First-principles data

When Ba substituting for Y in hexagonal YH3O3 (P63/m) (1 in 4) is calculated with vdW-DF-cx (remark: doubtful: the moment doesn't fit the electron count, so bands are partly filled on this k-mesh), the cell spin magnetic moment is 0.709 μB and the largest local magnetic moment (spin contribution) is 0.070 μB.
We ran r2SCAN+D3(BJ)-ATM on Hf substituting for Mg in MgLa2GeO6 (R-3) (1 in 4) (remark: doubtful: the moment doesn't fit the electron count, so bands are partly filled on this k-mesh) and found that its cell spin magnetic moment is 1.852 μB and its largest local magnetic moment (spin contribution) is 0.343 μB.
We ran DFT-PBEsol on Re_Mg in chalcopyrite As2MgSi (1 in 16) and found that its cell spin magnetic moment is 1 μB and its largest local magnetic moment (spin contribution) is 0.349 μB.
When a neutral Mg vacancy (6-fold site) in Mg3ZnSn2O8 (Imm2) (28-atom cell) is calculated with r2SCAN+D3(BJ)-ATM, the cell spin magnetic moment is 2 μB and the largest local magnetic moment (spin contribution) is 0.471 μB.
We ran AM05 on a neutral Rb vacancy (site 3 of 3) in Rb3KCu2P2 (Pm) (32-atom cell) (remark: doubtful) and found that its cell spin magnetic moment is 0.234 μB and its largest local magnetic moment (spin contribution) is 0.062 μB.
When a neutral Sr vacancy in SrGeSe3 (C2/m) (30-atom cell) is calculated with DFT-PBEsol (remark: doubtful: the moment doesn't fit the electron count, so bands are partly filled on this k-mesh), the cell spin magnetic moment is 1.472 μB and the largest local magnetic moment (spin contribution) is 0.115 μB.
We ran DFT (r2SCAN) on a neutral Cl vacancy in NaICl2 (R-3m) (28-atom cell) (remark: doubtful) and found that its cell spin magnetic moment is 0.010 μB and its largest local magnetic moment (spin contribution) is 0.131 μB.
We ran PBEsol+D3(BJ) on neutral V_Br in AsBr6Cs2Na (No. 225) (30-atom cell) and found that its cell spin magnetic moment is 1 μB and its largest local magnetic moment (spin contribution) is 0.708 μB.
We ran r2SCAN+rVV10 on neutral V_Si in Cr2O7Si2 (No. 12) (33-atom cell) (remark: not the ground state) and found that its cell spin magnetic moment is 14 μB and its largest local magnetic moment (spin contribution) is 2.456 μB.
We ran hybrid DFT (HSE06) on S_As (next to 3 Al and 1 In) in Al2AsIn2P3 (No. 160) (1 in 6) (remark: doubtful) and found that its cell spin magnetic moment is 1 μB.
When Bi_Te in MoS3TeW (No. 160) (1 in 4) is calculated with HLE16 (remark: doubtful: the moment doesn't fit the electron count, so bands are partly filled on this k-mesh), the cell spin magnetic moment is 0.751 μB and the largest local magnetic moment (spin contribution) is 0.230 μB.
When Sb_S (site 3 of 4) in Cd6S4Se3Zn (No. 160) (1 in 12) is calculated with AM05 (remark: doubtful: the moment doesn't fit the electron count, so bands are partly filled on this k-mesh), the cell spin magnetic moment is 0.747 μB and the largest local magnetic moment (spin contribution) is 0.337 μB.
We ran DFT-PBEsol on a neutral Sb interstitial in LaPtSbO6 (P312) (54-atom cell) and found that its cell spin magnetic moment is 1 μB and its largest local magnetic moment (spin contribution) is 0.222 μB.
We ran DFT (r2SCAN) on a neutral Pb vacancy (site 3 of 3) in Pb6CdTe7 (I4/mmm) (28-atom cell) (remark: doubtful: the moment doesn't fit the electron count, so bands are partly filled on this k-mesh) and found that its cell spin magnetic moment is 1.256 μB and its largest local magnetic moment (spin contribution) is 0.205 μB.
We ran PBEsol+D3(BJ) on Se_I (site 3 of 4) in Cs2HgI4 (No. 4) (1 in 16) and found that its cell spin magnetic moment is 1 μB and its largest local magnetic moment (spin contribution) is 0.677 μB.
We ran DFT (r2SCAN) on neutral V_F (site 3 of 3) in F6GeTe2Zn3 (No. 5) (36-atom cell) and found that its cell spin magnetic moment is 1 μB and its largest local magnetic moment (spin contribution) is 0.180 μB.
We ran PBEsol+U on Er_Bi in rhombohedral AlBiO3 (1 in 8) and found that its cell spin magnetic moment is 3 μB and its largest local magnetic moment (spin contribution) is 2.964 μB.
We ran r2SCAN+D3(BJ) on Sn substituting for V in NaCaVO4 (Cmcm) (1 in 4) and found that its cell spin magnetic moment is 1 μB and its largest local magnetic moment (spin contribution) is 0.351 μB.
We ran DFT-PBEsol on Pb_Al in Al2BaO4 (No. 182) (8.33% Pb) and found that its cell spin magnetic moment is 1 μB and its largest local magnetic moment (spin contribution) is 0.182 μB.
We ran TASK on Sb_S in Al2SSe2 (No. 109) (1 in 6) and found that its cell spin magnetic moment is 1 μB and its largest local magnetic moment (spin contribution) is 0.362 μB.
We ran PBEsol+D3 on Cl_O (site 2 of 4) in monazite LaO4P (1 in 16) and found that its cell spin magnetic moment is 1 μB and its largest local magnetic moment (spin contribution) is 0.449 μB.
When Cu_Ge in a sheet of GeS (1 in 16) is calculated with DFT-PBEsol, the cell spin magnetic moment is 1 μB and the largest local magnetic moment (spin contribution) is 0.198 μB.
We ran DFT (r2SCAN) on neutral Ca_Cr in CaCrO7P2 (No. 2) (44-atom cell) (remark: not the ground state) and found that its cell spin magnetic moment is 12 μB and its largest local magnetic moment (spin contribution) is 3.303 μB.
When Nb substituting for W (site 2 of 3) in W3MoSe3Te5 (Cm) (1 in 6) is calculated with rVV10 (remark: doubtful), the cell spin magnetic moment is 0.412 μB and the largest local magnetic moment (spin contribution) is 0.086 μB.
When Cu substituting for Mg in MgIn2O4 (Imma) (1 in 4) is calculated with DFT-PBEsol, the cell spin magnetic moment is 1.074 μB and the largest local magnetic moment (spin contribution) is 0.658 μB.
We ran DFT-PBEsol on neutral Xe_i in F6LiRu (No. 149) (24-atom cell) and found that its cell spin magnetic moment is 6.999 μB and its largest local magnetic moment (spin contribution) is 1.997 μB.
When As2Be3Cd12Se13 (No. 82) (far pair) is calculated with DFT (LDA), the cell spin magnetic moment is 0.001 μB and the largest local magnetic moment (spin contribution) is 0.000 μB.
We ran DFT (LDA) on neutral Ni_As in As2NiRb2 (No. 63) (30-atom cell) and found that its cell spin magnetic moment is 0.994 μB and its largest local magnetic moment (spin contribution) is 0.309 μB.
We ran DFT (LDA) on neutral V_In (site 1 of 2) in In2N4ScY (No. 10) (32-atom cell) (remark: doubtful: the moment doesn't fit the electron count, so bands are partly filled on this k-mesh) and found that its cell spin magnetic moment is 1.586 μB and its largest local magnetic moment (spin contribution) is 0.159 μB.
When Co substituting for Ni in PdNiF6 (R-3) (1 in 4) is calculated with DFT (LDA), the cell spin magnetic moment is 9 μB and the largest local magnetic moment (spin contribution) is 2.635 μB.
We ran SCAN+rVV10 on neutral V_S (site 6 of 7) in S7SeSn3Zr (No. 1) (24-atom cell) (remark: doubtful) and found that its cell spin magnetic moment is 0.125 μB and its largest local magnetic moment (spin contribution) is 0.022 μB.
When Sn_Al (site 2 of 2) in AlKS2 (No. 5) (1 in 8) is calculated with DFT-PBEsol, the cell spin magnetic moment is 1 μB and the largest local magnetic moment (spin contribution) is 0.173 μB.